1. tetragonal Hf$_{2}$Pd$_{2}$AlSb in No. 122, substitutional Te impurity at the Sb site (Te$_{\mathrm{Sb}}$), at the defect's most favorable μ limit: r²SCAN with HSE06 band edges formation energy with Fermi level in mid gap 0.78 eV
2. cubic ordered Cd$_{0.75}$Zn$_{0.25}$Se in No. 215, vacancy on the Se sublattice (V$_{\mathrm{Se}}$), at the defect's most favorable μ limit: r²SCAN+rVV10 with HSE06 band edges formation energy with Fermi level in mid gap 1.33 eV
3. orthorhombic ScAsS$_{3}$ in No. 62, vacancy on the Sc sublattice (V$_{\mathrm{Sc}}$), at the defect's most favorable μ limit: r²SCAN+rVV10 with HSE06 band edges (remark: further charges may be stable) formation energy with Fermi level in mid gap 1.36 eV
4. monoclinic MgP$_{4}$ in No. 14, vacancy on the P sublattice (V$_{\mathrm{P}}$), Wyckoff site 4e at 0.4, 0.61, 0.1, growth conditions giving the lowest defect formation energy: r²SCAN with HSE06 band edges formation energy with Fermi level in mid gap 1.70 eV
5. skutterudite IrAs$_{3}$, vacancy on the As sublattice (V$_{\mathrm{As}}$), at the defect's most favorable μ limit: r²SCAN with HSE06 band edges (remark: further charges may be stable) formation energy with Fermi level in mid gap 2.91 eV
6. orthorhombic Ca$_{5}$Al$_{2}$P$_{6}$ in No. 55, vacancy on the P sublattice (V$_{\mathrm{P}}$), 4h site at (0.01, 0.41, 0.5), under the most favorable growth conditions for the defect: r²SCAN with HSE06 band edges (remark: further charges may be stable) formation energy with Fermi level in mid gap 1.20 eV
7. orthorhombic BaGeO$_{3}$ in No. 19, substitutional N impurity at the O site (N$_{\mathrm{O}}$), Wyckoff 4a (0.21, 0.29, 0.95), at the chemical potential limit that most favors the defect: r²SCAN with HSE06 band edges (remark: further charges may be stable) formation energy with Fermi level in mid gap 2.46 eV
8. C in Fd-3m, Au on C's site, in the growth that favours it most: r²SCAN with HSE06 band edges formation energy with Fermi level in mid gap 15.82 eV
9. monoclinic ZrO$_{2}$ in No. 14, substitutional S impurity at the O site (S$_{\mathrm{O}}$), Wyckoff site 4e at 0.43, 0.17, 0.66, growth conditions giving the lowest defect formation energy: r²SCAN with HSE06 band edges (remark: further charges may be stable) formation energy with Fermi level in mid gap 2.09 eV
10. PbSb2O6-type CaSb$_{2}$O$_{6}$, substitutional Si impurity at the Sb site (Si$_{\mathrm{Sb}}$), at the defect's most favorable μ limit: r²SCAN with HSE06 band edges (remark: further charges may be stable) formation energy with Fermi level in mid gap 2.19 eV
11. orthorhombic Sr$_{3}$AlSb$_{3}$ in No. 64, Al self-interstitial (Al$_{\mathrm{i}}$), at the defect's most favorable μ limit: r²SCAN+rVV10 with HSE06 band edges formation energy with Fermi level in mid gap 1.72 eV
12. monoclinic ZnZrNb$_{2}$O$_{8}$ in No. 3, substitutional Nd impurity at the Zn site (Nd$_{\mathrm{Zn}}$), at the defect's most favorable μ limit: r²SCAN with HSE06 band edges (remark: further charges may be stable) formation energy with Fermi level in mid gap -0.48 eV
13. LiNbO3-type MgTiO$_{3}$ in No. 161, substitutional F impurity at the O site (F$_{\mathrm{O}}$), at the defect's most favorable μ limit: r²SCAN with HSE06 band edges (remark: further charges may be stable) formation energy with Fermi level in mid gap -0.92 eV
14. β-Si$_{3}$N$_{4}$ in No. 176, substitutional P impurity at the Si site (P$_{\mathrm{Si}}$), at the defect's most favorable μ limit: r²SCAN with HSE06 band edges formation energy with Fermi level in mid gap 1.33 eV
15. rhombohedral Lu$_{3}$ScO$_{6}$ in No. 148, substitutional F impurity at the O site (F$_{\mathrm{O}}$), 18f site at (0.03, 0.21, 0.4), most favorable growth conditions for the defect: r²SCAN with HSE06 band edges formation energy with Fermi level in mid gap -1.20 eV
16. tetragonal MgCdSn$_{2}$As$_{4}$ in No. 82, vacancy on the As sublattice (V$_{\mathrm{As}}$), at the defect's most favorable μ limit: r²SCAN+rVV10 with HSE06 band edges (remark: further charges may be stable) formation energy with Fermi level in mid gap 1.72 eV
17. triclinic BiZn$_{2}$VO$_{6}$ in No. 2, substitutional N impurity at the O site (N$_{\mathrm{O}}$), Wyckoff 2i, x = 0.44, y = 0.62, z = 0.19, growth conditions giving the defect its lowest formation energy: r²SCAN with HSE06 band edges formation energy with Fermi level in mid gap 2.60 eV
18. monoclinic La$_{2}$O$_{2}$(O$_{2}$) in No. 12, substitutional C impurity at the O site (C$_{\mathrm{O}}$), 4i site at (0.43, 0, 0.57), in equilibrium with the host's decomposition products: r²SCAN with HSE06 band edges formation energy with Fermi level in mid gap 8.63 eV
19. CdBeTe2 in I-42d, I on Te's site, in the growth that favours it most: r²SCAN+rVV10 with HSE06 band edges formation energy with Fermi level in mid gap 1.01 eV
20. zinc-blende ZnS in No. 216, substitutional Fe impurity at the Zn site (Fe$_{\mathrm{Zn}}$), at the defect's most favorable μ limit: r²SCAN with HSE06 band edges formation energy with Fermi level in mid gap 0.26 eV
21. monoclinic Cu$_{2}$TiSe$_{3}$ in No. 12, substitutional Al impurity at the Ti site (Al$_{\mathrm{Ti}}$), at the defect's most favorable μ limit: r²SCAN with HSE06 band edges formation energy with Fermi level in mid gap 0.95 eV
22. monoclinic Ba$_{2}$LaTaO$_{6}$ in No. 14, substitutional K impurity at the Ba site (K$_{\mathrm{Ba}}$), at the defect's most favorable μ limit: r²SCAN with HSE06 band edges formation energy with Fermi level in mid gap -0.40 eV
23. Ag7PS6 in P213, interstitial Cu, in the growth that favours it most: r²SCAN with HSE06 band edges (remark: further charges may be stable) formation energy with Fermi level in mid gap 0.62 eV
24. rhombohedral LaSb$_{5}$O$_{12}$ in No. 166, substitutional Cl impurity at the O site (Cl$_{\mathrm{O}}$), 18h site at (0.13, 0.87, 0.72), under the most favorable growth conditions for the defect: r²SCAN with HSE06 band edges formation energy with Fermi level in mid gap 1.64 eV